Formula; Space group; Functional; Result
TiTa2Sn; Cmcm; r2SCAN meta-GGA; "3d orbital population per Ti atom (occupied states) 2.9; centroid of the occupied Ti 3d PDOS (EF = 0) -1.36 eV; 5d orbital population per Ta atom (occupied states) 4.0; centroid of the occupied Ta 5d PDOS (EF = 0) -1.85 eV; 5s orbital population per Sn atom (occupied states) 1.4; centroid of the occupied Sn 5s PDOS (EF = 0) -7.95 eV"
LaPd3PtB; P6/mmm; r2SCAN meta-GGA; "5d orbital population per Pt atom (occupied states) 9.1; centroid of the occupied Pt 5d PDOS (EF = 0) -2.55 eV; 2p orbital population per B atom (occupied states) 2.4; centroid of the occupied B 2p PDOS (EF = 0) -4.57 eV"
Y3Al; P63/mmc; r2SCAN meta-GGA; "4d orbital population per Y atom (occupied states) 2.1; centroid of the occupied Y 4d PDOS (EF = 0) -1.26 eV; 3p orbital population per Al atom (occupied states) 2.5; centroid of the occupied Al 3p PDOS (EF = 0) -1.69 eV"
ScRh3In2; Cmmm; r2SCAN meta-GGA; "3d orbital population per Sc atom (occupied states) 1.7; centroid of the occupied Sc 3d PDOS (EF = 0) -2.74 eV; 4d orbital population per Rh atom (occupied states) 8.5; centroid of the occupied Rh 4d PDOS (EF = 0) -2.51 eV; 5s orbital population per In atom (occupied states) 1.0; centroid of the occupied In 5s PDOS (EF = 0) -6.79 eV"
Fr2RbScF6; Fm-3m; r2SCAN meta-GGA; "4p orbital population per Rb atom (occupied states) 6.0; mean energy of the filled rubidium 4p states measured from the valence band edge -6.59 eV; 3d orbital population per Sc atom (occupied states) 1.0; mean energy of the filled scandium 3d states measured from the valence band edge -1.32 eV; 2p orbital population per F atom (occupied states) 5.7; mean energy of the filled fluorine 2p states measured from the valence band edge -0.68 eV"
Ni4ZnSb; C2/m; r2SCAN meta-GGA; "5p orbital population per Sb atom (occupied states) 3.7; centroid of the occupied Sb 5p PDOS (EF = 0) -5.39 eV"
YPd7As2; I4/mmm; r2SCAN meta-GGA; "4p orbital population per As atom (occupied states) 3.5; centroid of the occupied As 4p PDOS (EF = 0) -4.98 eV"
Dy2PtAl6Si4; R-3m; r2SCAN meta-GGA; "5d orbital population per Dy atom (occupied states) 2.2; centroid of the occupied Dy 5d PDOS (EF = 0) -3.04 eV; 5d orbital population per Pt atom (occupied states) 9.0; centroid of the occupied Pt 5d PDOS (EF = 0) -4.83 eV; 3p orbital population per Al atom (occupied states) 2.0; centroid of the occupied Al 3p PDOS (EF = 0) -4.56 eV"